With DFT-r2SCAN, we obtain for BaPt₅ in P6/mmm, hexagonal a unit cell volume of 116.2 Å³ and a number of formula units Z of 1.

With DFT-r2SCAN, we obtain for Bi₃SbTl₄ in I4/mmm, tetragonal a cell volume (Z = 2) of 499.6 Å³ and a volume per atom of 31.23 Å³.

Calculations on Ag₆AsO₈P in R3, rhombohedral with CHGNet 0.3.0 (machine-learned potential) yield a unit cell volume (hexagonal axes, 48 atoms) of 701.8 Å³ and a volume per atom of 14.62 Å³.

Calculations on Co2FeRuS5 in P21 with r2SCAN+rVV10 yield a unit cell volume of 523.1 Å³, a number of formula units Z of 4 and a volume per atom of 14.53 Å³.

With r2SCAN+rVV10, we obtain for Tc₂TeZr in Fm-3m, cubic a volume of the conventional unit cell (16 atoms) of 268.0 Å³.

With r2SCANh, we obtain for orthorhombic calcium dichloride in Pnnm, orthorhombic a volume of the conventional unit cell of 168.5 Å³ and a number of formula units Z of 2.

Calculations on Ga₃Zn₂ in P-3m1, trigonal with DFT-r2SCAN yield a volume of the unit cell of 88.90 Å³ and a number of atoms in the cell of 5.

With BEEF-vdW, we obtain for C14 Cr₂Ti in P6₃/mmc, hexagonal a volume of the conventional unit cell of 162.0 Å³ and a number of atoms in the cell of 12.

With DFT-PBEsol, we obtain for Cd₅HgSe₄Te₂ in P3m1, trigonal a unit cell volume (12 atoms) of 362.5 Å³.

With DFT-r2SCAN, we obtain for CrMn₃NaSe₅ in Ama2, orthorhombic a volume of the conventional unit cell (Z = 4) of 801.2 Å³.

With DFT-r2SCAN, we obtain for magnesium metaphosphate (MgP₂O₆) in C2/m, monoclinic a cell volume (18 atoms) of 202.2 Å³.

With HSE06+D3, we obtain for Al₂As₂GaRbTe₂ in I-4m2, tetragonal a unit cell volume of 432.8 Å³ and a number of formula units Z of 2.